compound  symmetry  method  strongest IR peak position [cm-1]  infrared intensity IIR of the strongest IR-active phonon [km/mol]  sum of IR intensities [km/mol]  max. polar LO freq. [cm-1]
Sr2YTaO6  P21/c  r2SCAN  520  1180  11051  701